First-principles data

crystal	symmetry	functional	result
In8P7As	P3m1	PET-OMat-S (machine-learned potential)	cell volume V (16 atoms) 429.3 Å³
lithium phosphate	I4/mmm, #139	DFT-PBE	volume of the conventional unit cell 127.5 Å³; number of formula units Z 2; volume per atom 7.967 Å³
OsRu2Pd4	C2/m	BEEF-vdW	unit cell volume (Z = 2) 208.5 Å³
L12 Al<sub>3</sub>Y	-	DFT-HSE06	unit cell volume 76.42 Å³; number of atoms in the cell 4; volume per atom 19.11 Å³
Li<sub>3</sub>Fe<sub>4</sub>ZnO<sub>8</sub>	P-1, #2	PBE+U	unit cell volume 153.1 Å³; number of atoms in the cell 16
scheelite-type hafnium germanate	-	DFT-PBE	volume of the conventional unit cell (24 atoms) 253.1 Å³
Mo2AlN	P63/mmc	PET-OMat-S (machine-learned potential)	cell volume (8 atoms) 102.9 Å³
BaMg<sub>2</sub>In<sub>2</sub>	I4/mmm, #139	DFT-r2SCAN	cell volume V (10 atoms) 299.1 Å³
H3OBr	R3m	HSE06+D3	unit cell volume (hexagonal axes, Z = 3) 205.0 Å³
BaInAlO<sub>4</sub>	R3m, #160	MACE-MPA-0 (machine-learned potential)	cell volume (hexagonal axes) 308.1 Å³; number of formula units Z 3
dysprosium oxide	Ia-3, #206	optB86b-vdW	volume of the conventional unit cell (Z = 16) 1194 Å³
TiV<sub>2</sub>N	P4/nmm, #129	r2SCAN+SOC	volume of the conventional unit cell (Z = 2) 92.93 Å³